DFT results

r²SCAN+rVV10 gives BaAl2Te4 (P2/m, monoclinic) a total magnetic moment of 0.00 μB per formula unit. r2SCAN meta-GGA gives Be2NiO3 (Cmc21) a magnetic moment per formula unit of 0.00 μB. r2SCAN meta-GGA predicts that La2Th (P63mc) has a net magnetic moment of 0.00 μB/formula unit. BEEF-vdW gives K3TlO2 (Iba2) a magnetic moment of 0.00 μB per formula unit. r²SCANh predicts that ErBO3 (C2/c) (remark: 4f moments left out) has a magnetic moment per formula unit of 0.00 μB. r²SCAN+rVV10 gives BPTeSe3 (P-1, triclinic) a total spin moment of 0.00 μB/formula unit. r2SCAN meta-GGA predicts that LiLa2PuS5 (Cmc21, orthorhombic) has a net moment per formula unit of 0.00 μB. r2SCAN meta-GGA gives CsNi3Sn5 (P6/mmm, hexagonal) a net magnetic moment of 0.00 μB per formula unit. r2SCAN meta-GGA predicts that LiUO3 (R3c) has a magnetic moment per formula unit of 0.00 μB. r2SCAN meta-GGA gives BaZnGa (P6/mmm, hexagonal) a total magnetic moment of 0.00 μB/formula unit. r²SCAN+U predicts that SrMoSiO5 (C2/c, monoclinic) has a net moment of 0.00 μB/formula unit. r2SCAN meta-GGA gives Tb2Fe5Co12 (R-3m, rhombohedral) (remark: 4f moments left out) a net magnetic moment of 32.89 μB per formula unit. r2SCAN meta-GGA predicts that CaNi4Zn (P-6m2, hexagonal) has a net moment of 1.17 μB/formula unit. r²SCAN+rVV10 predicts that CsBiBr4 (P4/nbm, tetragonal) has a net magnetic moment of 0.00 μB per formula unit. r2SCAN meta-GGA gives Co2Si3 (Pcca) a magnetic moment of 0.00 μB/formula unit. r²SCAN+rVV10 predicts that KMnO4 (permanganate of potash) (Pnma, orthorhombic) has a net magnetic moment of 0.00 μB per formula unit. r2SCAN meta-GGA predicts that Sr2Ru3O12 (C2/c, monoclinic) (remark: the magnetic order is undecided) has a total spin moment of 0.00 μB/formula unit. HSEsol gives Tl2GeTe3 (C2/m) a net magnetic moment of 0.00 μB/formula unit. r2SCAN meta-GGA predicts that NaGeB6 (Cmce) has a total spin moment of 0.00 μB per formula unit. r²SCAN+rVV10 predicts that FeIn2Se4 (iron diindium tetraselenide) (I-42m, tetragonal) (remark: other calculations of this phase find no net moment) has a total magnetic moment per formula unit of 4.00 μB. r2SCAN meta-GGA predicts that Ag3AuIn3O8 (P-1) has a magnetic moment of 0.00 μB per formula unit. DFT (PBE) gives ErRuSn (Pnma) (remark: 4f moments left out) a total spin moment of 0.00 μB per formula unit. BLYP predicts that Cr5Al (P4/mmm, tetragonal) (remark: doubtful; another spin order may be lower) has a magnetic moment of 2.78 μB per formula unit. HSE06+D3 predicts that PbS (lead monosulfide) (Cmcm, orthorhombic) has a total spin moment of 0.00 μB per formula unit. r2SCAN meta-GGA gives Zr2VAl3 (P63/mmc, hexagonal) a magnetic moment of 2.05 μB/formula unit. rSCAN predicts that Fe2Co3Sn (P-3m1, trigonal) has a magnetic moment per formula unit of 10.99 μB. r²SCAN+rVV10 predicts that MgIn4Sn (P-6m2, hexagonal) has a magnetic moment of 0.00 μB/formula unit. HSE06 hybrid DFT predicts that AlB2-type CrB2 (P6/mmm) (remark: other calculations of this phase find no net moment) has a magnetic moment of 2.32 μB per formula unit. r²SCAN+rVV10 gives BaFeAlSe4 (P-1, triclinic) a net moment per formula unit of 0.00 μB. r2SCAN meta-GGA predicts that TiW2B4 (Pmma, orthorhombic) has a net moment of 0.00 μB/formula unit. r²SCAN+U gives FeBO3 (iron(III) borate) (P21/c, monoclinic) a total spin moment per formula unit of 0.00 μB. r2SCAN meta-GGA gives Li5SbO5 (C2/m, monoclinic) a total magnetic moment per formula unit of 0.00 μB.